Simulation summary

[DFT-HSE06] beta-gallium oxide (space group C2/m), Ca(Ga)-Be(Ga) complex (remark: shallow levels aren't counted): minimum stable defect charge q = -2 e